DFT results

GGA-PBEsol gives HfNb3Se6 [R-3] a cell volume (hexagonal axes) of 1372 Å³ and a number of formula units Z of 6.

rev-vdW-DF2 predicts that HAsO3 [C2/c] has a volume of the conventional unit cell (Z = 8) of 388.8 Å³.

PET-OMat-S (machine-learned potential) predicts that AuAlS2 [R3m] has a conventional cell volume (hexagonal axes, 12 atoms) of 285.8 Å³.

RPBE predicts that La3Si2N3O4 [Immm] has a conventional cell volume of 297.7 Å³ and a number of atoms in the cell of 24.

HSE predicts that Mg5HgO6 [P-6m2, hexagonal] has a volume of the conventional unit cell (Z = 1) of 148.4 Å³.

HSE predicts that Ta3RhFe2Al3 [P-62m, hexagonal] has a volume of the unit cell (9 atoms) of 130.6 Å³.

r²SCAN+rVV10 gives Y3S5 [P6_3/mmc, hexagonal] a cell volume V of 407.2 Å³ and a number of atoms in the cell of 16.

r²SCAN gives Sc4Mn2CH [Fd-3m, cubic] a unit cell volume (128 atoms) of 2060 Å³.

GGA-PBE predicts that β-PrZnPO [R-3m] has a unit-cell volume (hexagonal axes, 24 atoms) of 441.6 Å³.

r²SCAN+rVV10 gives NaLiMgSiTe4 [I-4] a unit cell volume of 503.0 Å³ and a number of atoms in the cell of 16.

r²SCAN gives Ta5NbS8 [Pm, monoclinic] a volume of the conventional unit cell (14 atoms) of 269.8 Å³.

GFN1-xTB (tight binding) gives GaAlAs2 [P3m1, trigonal] a unit cell volume of 182.5 Å³ and a number of formula units Z of 2.

GGA-PBEsol predicts that Ba3Sn2Te7 [I4/mmm, tetragonal] has a unit cell volume (24 atoms) of 868.9 Å³.

MACE-MPA-0 (machine-learned potential) predicts that Ti2CN [Pmm2, orthorhombic] has a volume of the conventional unit cell of 117.9 Å³, a number of atoms in the cell of 12 and a volume per atom of 9.827 Å³.

PET-OMat-S (machine-learned potential) predicts that YGa2N3 [C2/c, monoclinic] has a unit cell volume of 280.0 Å³ and a number of formula units Z of 4.

r²SCAN predicts that Ca5As4P4 [C2/m] has a cell volume V (Z = 2) of 620.9 Å³ and a volume per atom of 23.88 Å³.

HSE predicts that MnCo2Sn [P4/mmm, tetragonal] (remark: doubtful) has a conventional cell volume of 58.03 Å³, a number of formula units Z of 1 and a volume per atom of 14.51 Å³.

GGA-PBEsol gives Y9HgTaMo5O32 [P2, monoclinic] a cell volume of 597.1 Å³ and a number of formula units Z of 1.

PBE+D3 gives In4Te3 [Pnnm] a volume of the conventional unit cell of 886.5 Å³ and a number of atoms in the cell of 28.

LDA predicts that half-Heusler LaPtBi has a unit cell volume of 316.1 Å³ and a number of formula units Z of 4.

r²SCAN+U predicts that quadruple perovskite Cu3CdFe4O12 has a cell volume (40 atoms) of 395.6 Å³.

r²SCAN+rVV10 gives Pr3CBr5 [P-1, triclinic] a unit cell volume of 555.3 Å³, a number of formula units Z of 2 and a volume per atom of 30.85 Å³.

GGA-PBEsol gives L11 NiCu a unit cell volume (hexagonal axes) of 64.43 Å³, a number of atoms in the cell of 6 and a volume per atom of 10.74 Å³.

PET-MAD-S 1.6 (machine-learned potential) gives TaVN [P4/nmm, tetragonal] a unit cell volume (6 atoms) of 69.27 Å³ and a volume per atom of 11.55 Å³.

GGA-PBEsol predicts that Sc6WO12 [R-3, rhombohedral] has a unit cell volume (hexagonal axes, Z = 3) of 640.8 Å³.

rev-vdW-DF2 gives MoSiP3 [P-3m1, trigonal] a unit-cell volume (10 atoms) of 178.6 Å³.

vdW-DF2 predicts that C2H4N2S2 [P2_1/c, monoclinic] has a volume of the conventional unit cell of 266.2 Å³ and a number of formula units Z of 2.

r²SCAN predicts that SrIr2As2 [I4/mmm] has a unit cell volume (Z = 2) of 202.1 Å³.

r²SCAN predicts that AuIn4 [Ccce, orthorhombic] has a unit cell volume of 497.4 Å³ and a number of formula units Z of 4.

r²SCAN gives BiNbO4 [Pnna] a volume of the conventional unit cell of 336.0 Å³ and a number of atoms in the cell of 24.

r²SCAN gives Co2FeSi [P4/mmm] a unit cell volume (4 atoms) of 44.00 Å³ and a volume per atom of 11.00 Å³.

r²SCAN+rVV10 predicts that zircon-type HfSiO4 has a unit cell volume of 257.0 Å³ and a number of atoms in the cell of 24.